Calculated properties

Q: What does DFT-HSE06 give for lithium at the zinc position (Li_Zn) in ordered Mg0.5Zn0.5O (Pmc21) (remark: further charges may be stable)?
A: The ZPL (e⁻ capture at q = 0) is 3.12 eV, the dFC (electron capture, initial charge state 0) is 1.15 eV, the mean energy of the phonons coupled to electron capture by a center of charge 0 is 52 meV, the lower-bound estimate of the Huang–Rhys parameter S for electron trapping in charge state 0 is 22.0, the classical activation energy for non-radiative electron capture by a centre of charge 0 is 0.85 eV and the emission peak energy for radiative electron capture in charge state 0 is 1.97 eV.

Task: estimate the r2SCAN with HSE06 band edges result for Ba on Y's site in Ba2Y(CO3)2F3 (Pbcn) (remark: further charges may be stable).
Answer: ZPL (e⁻ capture at q = 0) 5.62 eV, dFC (electron capture, initial charge state 0) 1.25 eV, mean energy of the phonons coupled to electron capture by a center of charge 0 80 meV, classical activation energy for non-radiative electron capture by a centre of charge 0 3.83 eV, emission peak energy for radiative electron capture in charge state 0 4.37 eV and FWHM at 300 K of the luminescence from electron capture by a centre of charge 0 0.78 eV

Task: estimate the r2SCAN with HSE06 band edges result for Sb on Sn's site in Ag2ZnSnS4 (I-42m).
Answer: zero-phonon line (ZPL) for hole capture at q = 0 0.79 eV, Franck–Condon shift for hole capture at charge 0 0.36 eV, average phonon energy ⟨ħω⟩ for hole trapping at a defect of charge 0 30 meV, lower limit of the Huang-Rhys parameter for hole capture at q = 0 11.9, classical barrier height Eb for nonradiative h⁺ capture at q = 0 0.13 eV and photoluminescence peak energy for radiative recombination of a valence-band hole with the defect in charge state 0 0.43 eV

Task: estimate the r2SCAN with HSE06 band edges result for a titanium-site vacancy (V_Ti) in tetragonal SrTiO3 (I4/mcm) (remark: further charges may be stable; By its imaginary polar vibration the perfect crystal would distort at 0 K, and these numbers are for the undistorted form).
Answer: ZPL (e⁻ capture at q = +1) 2.25 eV, dFC (electron capture, initial charge state +1) 1.11 eV, mean energy of the phonons coupled to electron capture by a center of charge +1 94 meV, lower-bound estimate of the Huang–Rhys parameter S for electron trapping in charge state +1 11.8, classical activation energy for non-radiative electron capture by a centre of charge +1 0.29 eV and emission peak energy for radiative electron capture in charge state +1 1.14 eV

Q: What does r2SCAN+rVV10 with HSE06 band edges give for a potassium-site vacancy (V_K) in KLaS2 (R-3m) (remark: further charges may be stable)?
A: The ZPL (e⁻ capture at q = 0) is 2.91 eV, the dFC (electron capture, initial charge state 0) is 0.54 eV, the mean energy of the phonons coupled to electron capture by a center of charge 0 is 23 meV, the lower-bound estimate of the Huang–Rhys parameter S for electron trapping in charge state 0 is 23.0, the classical activation energy for non-radiative electron capture by a centre of charge 0 is 2.60 eV and the emission peak energy for radiative electron capture in charge state 0 is 2.37 eV.

Q: What does r2SCAN+rVV10 with HSE06 band edges give for nickel at the calcium position (Ni_Ca) in SrCa2Te3 (Immm)?
A: The ZPL (e⁻ capture at q = 0) is 1.24 eV, the mean energy of the phonons coupled to electron capture by a center of charge 0 is 8 meV and the classical activation energy for non-radiative electron capture by a centre of charge 0 is 0.08 eV.

Task: estimate the r2SCAN with HSE06 band edges result for gadolinium at the lithium position (Gd_Li) in tetragonal LiBO2.
Answer: zero-phonon line (ZPL) for hole capture at q = 0 6.04 eV, Franck–Condon shift for hole capture at charge 0 2.03 eV, average phonon energy ⟨ħω⟩ for hole trapping at a defect of charge 0 86 meV, classical barrier height Eb for nonradiative h⁺ capture at q = 0 1.99 eV, photoluminescence peak energy for radiative recombination of a valence-band hole with the defect in charge state 0 4.01 eV and 300 K emission peak width (FWHM) for capture of a VBM hole by the 0 charge state 1.02 eV

Task: estimate the r2SCAN with HSE06 band edges result for a mercury-site vacancy (V_Hg) in Hg2ZnS3 (Cmc21) (remark: further charges may be stable).
Answer: zero-phonon line (ZPL) for hole capture at q = +1 0.90 eV and Franck–Condon shift for hole capture at charge +1 1.18 eV

Task: estimate the r2SCAN with HSE06 band edges result for molybdenum at the antimony position (Mo_Sb) in SbO2F (Cc) (remark: further charges may be stable).
Answer: zero-phonon line (ZPL) for hole capture at q = 0 2.73 eV, Franck–Condon shift for hole capture at charge 0 0.98 eV, average phonon energy ⟨ħω⟩ for hole trapping at a defect of charge 0 86 meV, lower limit of the Huang-Rhys parameter for hole capture at q = 0 11.4, classical barrier height Eb for nonradiative h⁺ capture at q = 0 0.78 eV and photoluminescence peak energy for radiative recombination of a valence-band hole with the defect in charge state 0 1.75 eV

Q: What does DFT-HSE06 give for an oxygen-site vacancy (V_O) in YSc3O6 (Ia-3) (remark: further charges may be stable)?
A: The zero-phonon line (ZPL) for hole capture at q = +1 is 3.35 eV, the Franck–Condon shift for hole capture at charge +1 is 1.15 eV, the average phonon energy ⟨ħω⟩ for hole trapping at a defect of charge +1 is 55 meV, the lower limit of the Huang-Rhys parameter for hole capture at q = +1 is 20.9, the classical barrier height Eb for nonradiative h⁺ capture at q = +1 is 1.05 eV and the photoluminescence peak energy for radiative recombination of a valence-band hole with the defect in charge state +1 is 2.20 eV.

Task: estimate the r2SCAN with HSE06 band edges result for a barium-on-hafnium antisite defect (Ba_Hf) in Ba3HfF10 (Cmcm).
Answer: ZPL (e⁻ capture at q = -1) 6.83 eV, dFC (electron capture, initial charge state -1) 0.80 eV, mean energy of the phonons coupled to electron capture by a center of charge -1 39 meV, lower-bound estimate of the Huang–Rhys parameter S for electron trapping in charge state -1 20.4 and emission peak energy for radiative electron capture in charge state -1 6.03 eV

Task: estimate the r2SCAN with HSE06 band edges result for a lutetium-on-tantalum antisite defect (Lu_Ta) in LuTaO4 (I41/a) (remark: further charges may be stable).
Answer: ZPL (e⁻ capture at q = -1) 4.92 eV, mean energy of the phonons coupled to electron capture by a center of charge -1 51 meV and emission peak energy for radiative electron capture in charge state -1 3.81 eV

Task: estimate the r2SCAN with HSE06 band edges result for fluorine at the oxygen position (F_O) in TaVO5 (P21/c) (at (0.01, 0.52, 0.26) on a 4e lattice site) (remark: further charges may be stable).
Answer: zero-phonon line (ZPL) for hole capture at q = 0 3.16 eV, Franck–Condon shift for hole capture at charge 0 0.82 eV, average phonon energy ⟨ħω⟩ for hole trapping at a defect of charge 0 101 meV, lower limit of the Huang-Rhys parameter for hole capture at q = 0 8.1, classical barrier height Eb for nonradiative h⁺ capture at q = 0 1.67 eV and photoluminescence peak energy for radiative recombination of a valence-band hole with the defect in charge state 0 2.34 eV

Task: estimate the r2SCAN with HSE06 band edges result for vanadium at the germanium position in ordered Ge0.5Si0.5O2 (P3121).
Answer: zero-phonon line (ZPL) for hole capture at q = 0 3.44 eV, Franck–Condon shift for hole capture at charge 0 1.09 eV, average phonon energy ⟨ħω⟩ for hole trapping at a defect of charge 0 108 meV, lower limit of the Huang-Rhys parameter for hole capture at q = 0 10.1, classical barrier height Eb for nonradiative h⁺ capture at q = 0 1.27 eV and photoluminescence peak energy for radiative recombination of a valence-band hole with the defect in charge state 0 2.36 eV

Task: estimate the DFT-HSE06 result for cobalt at the tungsten position (Co_W) in 2H-WSe2 (P63/mmc).
Answer: ZPL (e⁻ capture at q = 0) 0.81 eV, dFC (electron capture, initial charge state 0) 0.06 eV, emission peak energy for radiative electron capture in charge state 0 0.75 eV and FWHM at 300 K of the luminescence from electron capture by a centre of charge 0 0.13 eV

Task: estimate the r2SCAN with HSE06 band edges result for chlorine at the oxygen position (Cl_O) in LiHo3Ge2O8F2 (C2/c) (8f (0.16, 0.43, 0.37)).
Answer: zero-phonon line (ZPL) for hole capture at q = -1 3.87 eV, Franck–Condon shift for hole capture at charge -1 1.57 eV, average phonon energy ⟨ħω⟩ for hole trapping at a defect of charge -1 49 meV, lower limit of the Huang-Rhys parameter for hole capture at q = -1 32.2, classical barrier height Eb for nonradiative h⁺ capture at q = -1 0.84 eV and photoluminescence peak energy for radiative recombination of a valence-band hole with the defect in charge state -1 2.30 eV

Q: What does r2SCAN+rVV10 with HSE06 band edges give for chlorine at the oxygen position (Cl_O) in V2O3(SeO3)2 (P21/c) (at (0.06, 0.54, 0.84) on a 4e lattice site) (remark: further charges may be stable)?
A: The zero-phonon line (ZPL) for hole capture at q = 0 is 2.41 eV, the Franck–Condon shift for hole capture at charge 0 is 0.63 eV, the average phonon energy ⟨ħω⟩ for hole trapping at a defect of charge 0 is 79 meV, the lower limit of the Huang-Rhys parameter for hole capture at q = 0 is 7.9, the classical barrier height Eb for nonradiative h⁺ capture at q = 0 is 1.27 eV and the photoluminescence peak energy for radiative recombination of a valence-band hole with the defect in charge state 0 is 1.78 eV.

Q: What does r2SCAN with HSE06 band edges give for a sulfur-site vacancy (V_S) in MgSc2S4 (Fd-3m) (remark: further charges may be stable)?
A: The zero-phonon line (ZPL) for hole capture at q = 0 is 2.26 eV, the Franck–Condon shift for hole capture at charge 0 is 0.78 eV, the average phonon energy ⟨ħω⟩ for hole trapping at a defect of charge 0 is 28 meV, the lower limit of the Huang-Rhys parameter for hole capture at q = 0 is 27.6, the classical barrier height Eb for nonradiative h⁺ capture at q = 0 is 0.71 eV and the photoluminescence peak energy for radiative recombination of a valence-band hole with the defect in charge state 0 is 1.49 eV.

Task: estimate the r2SCAN+rVV10 with HSE06 band edges result for N vacancy in C8H4F3N (P21/c).
Answer: ZPL (e⁻ capture at q = +1) 3.81 eV, dFC (electron capture, initial charge state +1) 0.46 eV, mean energy of the phonons coupled to electron capture by a center of charge +1 91 meV, classical activation energy for non-radiative electron capture by a centre of charge +1 6.05 eV, emission peak energy for radiative electron capture in charge state +1 3.34 eV and FWHM at 300 K of the luminescence from electron capture by a centre of charge +1 0.50 eV

Task: estimate the r2SCAN with HSE06 band edges result for O vacancy in CaAs2O6 (P-31m) (remark: further charges may be stable).
Answer: zero-phonon line (ZPL) for hole capture at q = 0 2.89 eV, Franck–Condon shift for hole capture at charge 0 1.51 eV, average phonon energy ⟨ħω⟩ for hole trapping at a defect of charge 0 53 meV, lower limit of the Huang-Rhys parameter for hole capture at q = 0 28.7, classical barrier height Eb for nonradiative h⁺ capture at q = 0 0.31 eV and photoluminescence peak energy for radiative recombination of a valence-band hole with the defect in charge state 0 1.37 eV

Q: What does r2SCAN+rVV10 with HSE06 band edges give for a vanadium-site vacancy (v_V) in V2O5 (Pnma) (4c (0.37, 0.25, 0.02)) (remark: further charges may be stable)?
A: The zero-phonon line (ZPL) for hole capture at q = -1 is 1.81 eV, the Franck–Condon shift for hole capture at charge -1 is 0.81 eV, the average phonon energy ⟨ħω⟩ for hole trapping at a defect of charge -1 is 66 meV, the lower limit of the Huang-Rhys parameter for hole capture at q = -1 is 12.3, the classical barrier height Eb for nonradiative h⁺ capture at q = -1 is 0.30 eV and the photoluminescence peak energy for radiative recombination of a valence-band hole with the defect in charge state -1 is 0.99 eV.

Task: estimate the r2SCAN with HSE06 band edges result for gallium at the germanium position (Ga_Ge) in trigonal K2GeF6 (remark: further charges may be stable).
Answer: ZPL (e⁻ capture at q = 0) 5.28 eV, dFC (electron capture, initial charge state 0) 2.79 eV, mean energy of the phonons coupled to electron capture by a center of charge 0 53 meV, lower-bound estimate of the Huang–Rhys parameter S for electron trapping in charge state 0 52.9, classical activation energy for non-radiative electron capture by a centre of charge 0 0.56 eV and emission peak energy for radiative electron capture in charge state 0 2.50 eV

Q: What does r2SCAN with HSE06 band edges give for sulfur at the fluorine position (S_F) in AuOF (R-3)?
A: The zero-phonon line (ZPL) for hole capture at q = -1 is 3.07 eV, the Franck–Condon shift for hole capture at charge -1 is 0.14 eV, the average phonon energy ⟨ħω⟩ for hole trapping at a defect of charge -1 is 38 meV, the lower limit of the Huang-Rhys parameter for hole capture at q = -1 is 3.8, the classical barrier height Eb for nonradiative h⁺ capture at q = -1 is 14.90 eV and the photoluminescence peak energy for radiative recombination of a valence-band hole with the defect in charge state -1 is 2.92 eV.

Q: What does r2SCAN with HSE06 band edges give for interstitial As in BaMg5As4 (P-3m1) (remark: further charges may be stable)?
A: The ZPL (e⁻ capture at q = 0) is 0.75 eV, the dFC (electron capture, initial charge state 0) is 0.41 eV, the mean energy of the phonons coupled to electron capture by a center of charge 0 is 25 meV, the lower-bound estimate of the Huang–Rhys parameter S for electron trapping in charge state 0 is 16.7 and the classical activation energy for non-radiative electron capture by a centre of charge 0 is 0.07 eV.

Task: estimate the r2SCAN with HSE06 band edges result for aluminum at the titanium position (Al_Ti) in ordered Hf0.875Ti0.125O2 (P1).
Answer: ZPL (e⁻ capture at q = 0) 3.72 eV, dFC (electron capture, initial charge state 0) 1.32 eV, mean energy of the phonons coupled to electron capture by a center of charge 0 52 meV, lower-bound estimate of the Huang–Rhys parameter S for electron trapping in charge state 0 25.3, classical activation energy for non-radiative electron capture by a centre of charge 0 1.09 eV and emission peak energy for radiative electron capture in charge state 0 2.40 eV

Q: What does r2SCAN+rVV10 with HSE06 band edges give for silicon at the phosphorus position (Si_P) in AgP15 (P-1) (2i site at (0.37, 0.55, 0.63))?
A: The ZPL (e⁻ capture at q = 0) is 0.91 eV, the dFC (electron capture, initial charge state 0) is 0.13 eV, the mean energy of the phonons coupled to electron capture by a center of charge 0 is 31 meV, the lower-bound estimate of the Huang–Rhys parameter S for electron trapping in charge state 0 is 4.2, the classical activation energy for non-radiative electron capture by a centre of charge 0 is 1.16 eV and the emission peak energy for radiative electron capture in charge state 0 is 0.78 eV.

Task: estimate the r2SCAN+rVV10 with HSE06 band edges result for iodine at the selenium position (I_Se) in TeSe5 (C2) (4c (0.11, 0.61, 0.34)).
Answer: zero-phonon line (ZPL) for hole capture at q = 0 0.85 eV, Franck–Condon shift for hole capture at charge 0 0.33 eV, average phonon energy ⟨ħω⟩ for hole trapping at a defect of charge 0 9 meV, lower limit of the Huang-Rhys parameter for hole capture at q = 0 36.5, classical barrier height Eb for nonradiative h⁺ capture at q = 0 0.20 eV and photoluminescence peak energy for radiative recombination of a valence-band hole with the defect in charge state 0 0.51 eV

Q: What does r2SCAN+rVV10 with HSE06 band edges give for antimony at the tellurium position (Sb_Te) in Ta6O13(TeO3)2 (P63/m)?
A: The ZPL (e⁻ capture at q = 0) is 2.53 eV, the dFC (electron capture, initial charge state 0) is 1.09 eV, the mean energy of the phonons coupled to electron capture by a center of charge 0 is 70 meV, the classical activation energy for non-radiative electron capture by a centre of charge 0 is 0.48 eV, the emission peak energy for radiative electron capture in charge state 0 is 1.45 eV and the FWHM at 300 K of the luminescence from electron capture by a centre of charge 0 is 0.69 eV.

Q: What does r2SCAN with HSE06 band edges give for F on O's site in wolframite-type ScTaO4 (P2/c) (site 4g at 0.24 0.12 0.59)?
A: The zero-phonon line (ZPL) for hole capture at q = 0 is 4.67 eV, the Franck–Condon shift for hole capture at charge 0 is 1.00 eV, the average phonon energy ⟨ħω⟩ for hole trapping at a defect of charge 0 is 81 meV, the lower limit of the Huang-Rhys parameter for hole capture at q = 0 is 12.3, the classical barrier height Eb for nonradiative h⁺ capture at q = 0 is 3.37 eV and the photoluminescence peak energy for radiative recombination of a valence-band hole with the defect in charge state 0 is 3.67 eV.

Task: estimate the r2SCAN with HSE06 band edges result for a strontium-on-indium antisite defect (Sr_In) in Sr2In2O5 (C2/m) (remark: further charges may be stable).
Answer: ZPL (e⁻ capture at q = 0) 1.74 eV, dFC (electron capture, initial charge state 0) 1.09 eV, mean energy of the phonons coupled to electron capture by a center of charge 0 50 meV, lower-bound estimate of the Huang–Rhys parameter S for electron trapping in charge state 0 21.9, classical activation energy for non-radiative electron capture by a centre of charge 0 0.10 eV and emission peak energy for radiative electron capture in charge state 0 0.65 eV

Task: estimate the r2SCAN+rVV10 with HSE06 band edges result for interstitial S in AcBi3S6 (P21/m) (remark: further charges may be stable).
Answer: ZPL (e⁻ capture at q = +3) 1.72 eV, dFC (electron capture, initial charge state +3) 0.27 eV, mean energy of the phonons coupled to electron capture by a center of charge +3 30 meV, lower-bound estimate of the Huang–Rhys parameter S for electron trapping in charge state +3 9.0, classical activation energy for non-radiative electron capture by a centre of charge +3 1.92 eV and emission peak energy for radiative electron capture in charge state +3 1.45 eV

Task: estimate the r2SCAN with HSE06 band edges result for iron at the zinc position (Fe_Zn) in ordered Cd0.125Zn0.875Se (F-43m) (Wyckoff site 24g, x = 0.0, y = 0.25, z = 0.25).
Answer: ZPL (e⁻ capture at q = +1) 1.47 eV, dFC (electron capture, initial charge state +1) 0.20 eV, mean energy of the phonons coupled to electron capture by a center of charge +1 24 meV, lower-bound estimate of the Huang–Rhys parameter S for electron trapping in charge state +1 8.3, classical activation energy for non-radiative electron capture by a centre of charge +1 2.01 eV and emission peak energy for radiative electron capture in charge state +1 1.27 eV